Simulation summary

| formula | space group | system | theory | remark | result |
|---|---|---|---|---|---|
| AlScCu2Se4 | I-42m, No. 121 | - | HSE06 hybrid DFT | - | average volume per atom 23 Å^3/atom |
| NiPtIr2 | I-4m2, No. 119 | +1.5% (001) biaxial strain | DFT (PBEsol) | without LO-TO splitting | highest phonon wavenumber at q = 0 (without LO–TO splitting) 222 cm^-1 |
| PtTa2Se7 | C2/m, No. 12 | - | r²SCAN+rVV10 | - | orbital-resolved DOS at EF for Pt 5d (eV⁻¹ per Pt atom) 0.043; orbital-resolved DOS at EF for Ta 5d (eV⁻¹ per Ta atom) 0.25; orbital-resolved DOS at EF for Se 4p (eV⁻¹ per Se atom) 0.062 |
| SiSeS | Cmmm | F on Se's site | r²SCAN+rVV10 with HSE06 band edges | - | donor level (+/0) above Ev 1.15 eV; donor level (+/0) below Ec 1.89 eV; acceptor level (0/-) above Ev 2.15 eV; acceptor level (0/-) below Ec 0.89 eV |